DFT-r2SCAN predicts that La$_{2}$YAu (space group Imm2, orthorhombic) has an energy above the convex hull of 101 meV per atom, an atomisation energy per atom of 4.25 eV atom⁻¹, a DOS(E$_{F}$) of 1.12 per eV per atom, a bare linear specific-heat coefficient γ$_{b}$ of 10.56 mJ/(mol K²), a crystal density of 7.50 g/cc and a formation energy per atom including spin-orbit coupling of -0.416 eV atom⁻¹.